DFT results

Q: What does PET-OMAD, harmonic (on a structure that the potential relaxed and DFT didn't) give for Cd1 Zr1 (P4/mmm)?
A: The upper-to-lower edge frequency ratio of the lowest phonon band gap (machine-learning potential, 1 if no gap) is 1, the zero-point energy from a machine-learned potential is 22.0 meV/atom, the S<sub>vib</sub> (298 K, MLIP) is 81.6 J/(mol K) and the harmonic phonon heat capacity at 298 K calculated with a machine-learned potential is 48.4 J/(mol K).

Task: estimate the a learned potential, harmonic, on a structure that the potential relaxed and DFT didn't result for Rh1 Sb2 Tc1 (P2<sub>1</sub>/c) (element: Sb).
Answer: upper-to-lower edge frequency ratio of the lowest phonon band gap (machine-learning potential, 1 if no gap) 1, zero-point energy from a machine-learned potential 28.6 meV/atom, S<sub>vib</sub> (298 K, MLIP) 140.8 J/(mol K), antimony phonon band centre from a machine-learned interatomic potential 150 cm⁻¹ and rms displacement of Sb along one axis at 298 K from a machine-learned potential 0.074 Å

Task: estimate the PET-MAD, harmonic, on a structure that the potential relaxed and DFT didn't result for LiSr2CuP2 (Pmmn).
Answer: upper-to-lower edge frequency ratio of the lowest phonon band gap (machine-learning potential, 1 if no gap) 1.06, zero-point energy from a machine-learned potential 36.2 meV/atom and S<sub>vib</sub> (298 K, MLIP) 187.2 J/(mol K)

Task: estimate the a learned potential, harmonic, on a structure that the potential relaxed and DFT didn't result for LaNi4Sb4 (Cmcm) (element: La).
Answer: upper-to-lower edge frequency ratio of the lowest phonon band gap (machine-learning potential, 1 if no gap) 1.03, zero-point energy from a machine-learned potential 25.6 meV/atom, S<sub>vib</sub> (298 K, MLIP) 349.2 J/(mol K), lanthanum phonon band centre from a machine-learned interatomic potential 108 cm⁻¹ and rms displacement of La along one axis at 298 K from a machine-learned potential 0.089 Å